Simulation summary

Crystal	Symmetry	Method	Remark	ΔEf [eV atom⁻¹]
SnCd3SSe3	No. 160	HSE06 hybrid DFT	doubtful: it includes the strain energy of another functional's geometry	-0.6